DFT results

crystal  theory  interface energy [J/m²]
Gd5Si3 contact to Si(001), with segregated Al  DFT-r2SCAN  0.22
PtAl2 contact to c-BN(001)  DFT-r2SCAN  2.41